When trigonal Mg$_3$Zr$_9$C$_2$N$_{10}$ (P31m) is calculated with DFT-r2SCAN, the density is 6.00 g/cm^3, the ΔE vs. competing phases is 210 meV atom⁻¹, the cohesive energy per atom is 6.43 eV per atom and the total DOS at the Fermi energy is 0.31 per eV per atom.

We ran r²SCAN+rVV10 on monoclinic WMoO$_5$ (P2$_1$/c) and found that its density is 7.45 g/cm^3, its ΔE vs. competing phases is 32 meV atom⁻¹, its cohesive energy per atom is 6.32 eV per atom and its total DOS at the Fermi energy is 0.18 per eV per atom.

We ran DFT-r2SCAN on tetragonal CeGa$_6$ (P4/nbm) and found that its density is 6.65 g/cm^3. Measurements on it find a density of 6.59 g/cm³ (PuGa6 type, X-ray density, X-ray diffraction).

When Ta3B (P42/n) is calculated with DFT-r2SCAN, the density is 15.50 g/cm^3, the ΔE vs. competing phases is 89 meV atom⁻¹, the cohesive energy per atom is 7.89 eV per atom and the total DOS at the Fermi energy is 0.56 per eV per atom.

When amorphous Ge$_{14}$S$_{45.9}$Sb$_{10}$Se$_{10.1}$Si$_{20}$ is calculated with a learned potential, the density is 2.778 g/cm^3, the number density is 33.032 atoms/nm³ and the average coordination number is 2.793.

When monoclinic Ca$_2$MgO$_3$ (P2/m) is calculated with DFT-r2SCAN, the density is 3.21 g/cm^3, the ΔE vs. competing phases is 92 meV atom⁻¹ and the cohesive energy per atom is 5.44 eV per atom.

We ran r²SCAN+rVV10 on monoclinic Ca$_2$Cu$_2$OI$_5$ (C2/m) and found that its density is 4.76 g/cm^3, its ΔE vs. competing phases is 135 meV atom⁻¹ and its cohesive energy per atom is 3.47 eV per atom.

When rhombohedral CoAl$_3$O$_6$ (R3) is calculated with r²SCAN+rVV10, the density is 4.63 g/cm^3, the ΔE vs. competing phases is 26 meV atom⁻¹ and the cohesive energy per atom is 6.18 eV per atom.